Formula & Symmetry & Functional & Colour parameter L* & a* value & CIELAB yellow-blue coordinate b* & CIELAB chroma C* \\
\hline
La$_3$Ag$_4$Si$_4$ & Immm, orthorhombic & r²SCAN & 75 & -1 & -3 & 3 \\
MgPt$_6$Bi & P4/mmm, tetragonal & r²SCAN & 82 & 0.00 & -1 & 1 \\
Hf4AlGe & P4/mcc & r²SCAN & 73 & -2 & -2 & 3 \\
La$_2$RhP & Amm2, orthorhombic & r²SCAN & 74 & 2 & 0.00 & 2 \\
La$_5$Pt$_2$As & I4/mcm, tetragonal & r²SCAN & 75 & 7 & 17 & 18 \\
MgCoRhSi & F$\bar{4}$3m, cubic & r²SCAN & 77 & -2 & 5 & 6 \\
La$_2$PdCu$_2$ & C2/m, monoclinic & r²SCAN & 75 & 7 & 7 & 9 \\
CuSc6S5 & C2/m & r²SCAN & 77 & 2 & 21 & 21 \\
Hf2RuAu6 & C2/m & r²SCAN & 77 & 1 & -2 & 2 \\
Y$_2$ScSe$_3$ & Immm, orthorhombic & r²SCAN & 77 & -1 & 52 & 52 \\
Pt$_2$Ag$_2$B & P4/mbm, tetragonal & r²SCAN & 71 & 1 & -7 & 7 \\
BAM (aluminum magnesium boride) & - & r²SCAN & 55 & 1 & -8 & 8 \\